Computed values

C7H7I2N (No. 60)
functional: r²SCAN+rVV10
I quadrupolar coupling magnitude: 1776 MHz
highest pure quadrupole resonance frequency of iodine: 531 MHz

Ag1 Ni1 O8 S2 (No. 2)
functional: HSE06
calculated bandgap energy: 1.27 eV

O2 S1 Th2 (No. 164), (10-13) face
functional: r2SCAN
surface energy σ: 0.97 J m-2

NbBe2 (P63/mmc), (11-20) surface
functional: r²SCAN+rVV10
surface energy σ: 2.86 J m-2